Simulation summary

Compound	Space group	Method	Result
half-Heusler LiMgBi	-	r2SCAN+rVV10	unit-cell volume 305.8 Å³; number of formula units Z 4
Mg3Au	P4_2/mnm	r²SCAN	volume of the unit cell (16 atoms) 356.2 Å³; volume per atom 22.26 Å³
Hf2Ni2Bi	P4/mbm	r²SCAN	unit cell volume (Z = 2) 174.6 Å³
IrCo3Ni	Cm	PET-OMat-S (machine-learned potential)	cell volume V 119.0 Å³; number of formula units Z 2
MgZnO2	Pna21	r²SCAN	volume of the unit cell (16 atoms) 189.9 Å³
AlAsS2Se2	P-4	PET-OMat-S+D3(BJ) (machine-learned potential)	unit-cell volume (Z = 2) 311.9 Å³; volume per atom 25.99 Å³
ScMg5Cu3	C222	r²SCAN	cell volume V 651.6 Å³; number of atoms in the cell 36
Cu2SiTe3	Cc	PBEsol	unit cell volume 609.3 Å³; number of formula units Z 4
Ti2VO6	Cc	r2SCAN+U	volume of the unit cell 743.0 Å³; number of atoms in the cell 72; volume per atom 10.32 Å³
LiNbO3-type ZnPbO3	R3c	HSE06	unit cell volume (hexagonal axes) 364.5 Å³; number of formula units Z 6
filled skutterudite LaFe4Sb12	-	RPBE	unit-cell volume 794.2 Å³; number of formula units Z 2
Na2BaSrBi2	P-4m2	HISS	unit cell volume (6 atoms) 246.4 Å³; volume per atom 41.07 Å³
rhombohedral Lu6MoO12	R-3	r²SCAN	unit cell volume (hexagonal axes, 57 atoms) 731.7 Å³; volume per atom 12.84 Å³
SrGe2 (strontium digermanide)	P-3m1	PET-OMAD-S (machine-learned potential)	unit cell volume (Z = 1) 74.00 Å³; volume per atom 24.67 Å³
TiGe3O8	Immm	MS2	volume of the unit cell (Z = 2) 235.5 Å³
Ge2Sb2Se2Te3	Cm	PBE	cell volume V 554.6 Å³; number of formula units Z 2; volume per atom 30.81 Å³
Eu2O2Br	C2/m	PBE	unit-cell volume 424.4 Å³; number of atoms in the cell 20
cubic Laves phase HfV2	-	optB86b-vdW	volume of the unit cell 381.1 Å³; number of atoms in the cell 24
LaY2RhPd2In3	Amm2	LAK	cell volume V 428.1 Å³; number of atoms in the cell 18
In8BiAs7	F-43m	r2SCAN+rVV10	cell volume V (Z = 4) 1872 Å³
NaAg2RhF6	R-3	r²SCAN	unit cell volume (hexagonal axes) 402.0 Å³; number of formula units Z 3
CuPt-ordered InGaP2	R3m	LDA	unit cell volume (hexagonal axes) 267.3 Å³; number of atoms in the cell 12
Fe2O2(TeO3)	P2_1/c	r2SCAN+U	cell volume V 404.5 Å³; number of formula units Z 4
Ge3C	C2/m	PBE	volume of the conventional unit cell (16 atoms) 278.7 Å³
K2Au15Pb2	R-3m	r²SCAN	unit cell volume (hexagonal axes) 1196 Å³; number of formula units Z 3
CuGaI4	C2/m	PBE+D3(BJ)	cell volume V (12 atoms) 366.7 Å³
TiRu5	Cmmm	r2SCAN+SOC	unit cell volume (Z = 2) 167.9 Å³
HfHSeI	R3m	r2SCAN+rVV10	volume of the conventional unit cell (hexagonal axes) 246.1 Å³; number of atoms in the cell 12; volume per atom 20.51 Å³
Ba2ZrTiO6	Fm-3m	PET-MAD-S 1.6 (machine-learned potential)	unit-cell volume 549.0 Å³; number of atoms in the cell 40
TaW2Mo5	I4/mmm	MS1	volume of the unit cell 252.6 Å³; number of atoms in the cell 16; volume per atom 15.79 Å³
CaWF6	Fm-3m	r²SCAN	cell volume (Z = 4) 600.4 Å³; volume per atom 18.76 Å³
Sn2CGe	I-42d	PET-OMAD-S (machine-learned potential)	volume of the unit cell (16 atoms) 341.2 Å³; volume per atom 21.32 Å³